Calculated properties

DFT-r2SCAN predicts that SrPtCuSb$_{2}$ (space group P4/nmm) has a color coordinate L* of 64, a redness (a*) of 7, a CIELAB yellow-blue coordinate b* of -10 and a metric chroma C*$_{ab}$ of 12.